Computed values

* VAu₅ (Amm2): PBEsol a 4.751 Å, unit cell dimension b 8.497 Å, lattice constant c 4.900 Å, calculated density 17.39 g/cc, average distance from each atom to its closest neighbor 2.792 Å, V–neighbour distance averaged over the 12 closest atoms 2.845 Å
* Rb4OsN3 (P-1): r²SCAN+rVV10 shifted to the HSE06 gap computed blueshift of the absorption onset from the bandgap 0.12 eV, direct-transition absorption coefficient α(589 nm) 2.2 per μm, photovoltaic efficiency limit of a 0.5 μm film from direct optical transitions 27.5 %